Simulation summary

formula & space group & method & remark & total magnetic moment per formula unit [μB] \\
\hline
Sr2RuNbO6 & Fm-3m & OFR2 & another spin order may be lower & 1.00 \\
ZrNb$_5$C$_6$ & C2/m, monoclinic & r²SCAN & - & 0.00 \\
Ti3Te2 & I4/mmm & r2SCAN+D4 & - & 0.00 \\
CaIn$_2$ & P6$_3$/mmc, hexagonal & optB86b-vdW & - & 0.00 \\
Np3Se4 & I-43d & LDA & - & 12.96 \\
Magnéli phase Ti$_6$O$_{11}$ & - & r2SCAN+U & - & 0.00 \\
LiBeSb & F$\bar{4}$3m, cubic & PBEsol & - & 0.00 \\
Fe$_2$Cr$_2$O$_9$ & C2/m, monoclinic & r2SCAN+U & - & 0.00 \\
CrMn2Pd & Fm-3m & r²SCAN & - & 12.39 \\
B2O3 & Cc & r²SCAN & - & 0.00 \\
ZrRuSiAs & P4/nmm, tetragonal & r²SCAN & - & 0.00 \\
CaY$_2$Cu$_2$ & P4/mbm, tetragonal & r²SCAN & - & 0.00 \\